When GdMgPt2Sc2 in C2/m, no. 12 is calculated with DFT (PBEsol), the volume of the unit cell is 240.2 Å³, the number of formula units Z is 2 and the volume per atom is 20.01 Å³.
When CLuRe2Si in Cmcm, no. 63 is calculated with r2SCAN meta-GGA, the volume of the unit cell is 303.4 Å³ and the number of formula units Z is 4.
When Co4Ge3Hf in I4/mmm, no. 139 is calculated with r2SCAN meta-GGA (remark: doubtful: it relaxed to a cell whose proportions differ from the given one's by over 8%), the volume of the unit cell (Z = 2) is 205.9 Å³ and the volume per atom is 12.87 Å³.
We ran r2SCAN meta-GGA on O4SiV2 in Fd-3m, no. 227 and found that its volume of the unit cell is 552.7 Å³, its number of atoms in the cell is 56 and its volume per atom is 9.870 Å³.